Formula & Symmetry & Theory & Result \\
\hline
tetragonal nickel aluminum arsenide (Ni12AlAs3) & P4/mmm & r2SCAN+rVV10 & volume of the conventional unit cell (16 atoms) 176.1 Å³ \\
monoclinic scandium vanadium oxide (ScV2O6) & Cm & r2SCAN+U & unit cell volume (18 atoms) 240.5 Å³; volume per atom 13.36 Å³ \\
Sc2AlSi2 & P4/mbm & r2SCAN & conventional cell volume (Z = 2) 173.3 Å³ \\
wurtzite SiGe & P6_3mc & PET-OMat-S (machine-learned potential) & volume of the unit cell 87.81 Å³; number of formula units Z 2; volume per atom 21.95 Å³ \\